DFT results

Task: estimate the WC result for YLuAu6 in Pmm2.
Answer: unit-cell volume 152.3 Å³ and number of formula units Z 1

Task: estimate the r²SCAN+D4 result for antifluorite beryllium carbide.
Answer: unit-cell volume (Z = 4) 80.16 Å³

Q: What does PBEsol give for orthorhombic MnFeNi2 in Pmmm?
A: The unit-cell volume is 43.40 Å³, the number of formula units Z is 1 and the volume per atom is 10.85 Å³.

Task: estimate the HSE06 result for monoclinic LuScGe2O7 in C2.
Answer: unit-cell volume 285.2 Å³ and number of formula units Z 2

Task: estimate the LDA result for orthorhombic CrWB2 in Amm2.
Answer: unit-cell volume (Z = 2) 73.06 Å³

Q: What does PBEsol give for In3B3As4Sb2 in P3m1?
A: The unit-cell volume is 264.3 Å³ and the number of formula units Z is 1.

Task: estimate the vdW-DF2 result for triclinic C22H12S4 in P-1.
Answer: unit-cell volume (Z = 2) 873.1 Å³ and volume per atom 11.49 Å³

Q: What does PET-MAD-S 1.6 (machine-learned potential) give for TiCu in P4/nmm?
A: The unit-cell volume is 56.55 Å³ and the number of atoms in the cell is 4.

Task: estimate the vdW-DF-cx result for monoclinic Pt3TeSSe4 in Cm.
Answer: unit-cell volume (Z = 2) 380.3 Å³

Task: estimate the PBEsol result for monoclinic CdZn5STe2Se3 in Cm.
Answer: unit-cell volume 586.8 Å³ and number of formula units Z 2

Task: estimate the HSE06 result for rhombohedral NaScBi2O6 in R3.
Answer: unit-cell volume (hexagonal axes) 421.6 Å³ and number of atoms in the cell 30

Task: estimate the MACE-MPA-0 (machine-learned potential) result for KBa2SbO in P4/mmm.
Answer: unit-cell volume (5 atoms) 157.0 Å³

Task: estimate the rVV10 result for monoclinic Ir2I5Br in Cm.
Answer: unit-cell volume (16 atoms) 521.9 Å³

Task: estimate the r2SCAN result for monoclinic Ca3Hf2ZrSb6 in Cm.
Answer: unit-cell volume (24 atoms) 684.6 Å³

Task: estimate the r2SCAN result for rhombohedral Hf2BO in R-3m.
Answer: unit-cell volume (hexagonal axes, 12 atoms) 155.2 Å³ and volume per atom 12.93 Å³

Q: What does PBEsol give for orthorhombic Zr4V8W4C5N3 in Fmm2?
A: The unit-cell volume (96 atoms) is 1144 Å³ and the volume per atom is 11.91 Å³.

Task: estimate the HSE06 result for tetragonal ScZrTi2Sb2 in I4mm.
Answer: unit-cell volume 245.7 Å³ and number of atoms in the cell 12

Q: What does MACE-MPA-0+D3(BJ) (machine-learned potential) give for monoclinic In6Te3Se2S in Cm?
A: The unit-cell volume is 769.8 Å³ and the number of formula units Z is 2.

Q: What does PBEsol give for orthorhombic Al3InCu2 in Fmm2?
A: The unit-cell volume is 376.2 Å³, the number of atoms in the cell is 24 and the volume per atom is 15.67 Å³.

Q: What does LDA give for delta′-NbN in P63/mmc?
A: The unit-cell volume is 41.37 Å³, the number of atoms in the cell is 4 and the volume per atom is 10.34 Å³.

Task: estimate the MACE-MPA-0 (machine-learned potential) result for InAl2GaS6 in R3.
Answer: unit-cell volume (hexagonal axes) 569.9 Å³, number of formula units Z 3 and volume per atom 19.00 Å³

Q: What does r2SCAN give for OsSi in Pm-3m?
A: The unit-cell volume is 25.36 Å³ and the number of atoms in the cell is 2.

Q: What does N12-SX give for tetragonal RuNi3Al4 in P4/mmm?
A: The unit-cell volume (8 atoms) is 97.13 Å³.

Q: What does r2SCAN give for trigonal Li3Al2O4 in P-3m1?
A: The unit-cell volume is 164.9 Å³, the number of formula units Z is 2 and the volume per atom is 9.160 Å³.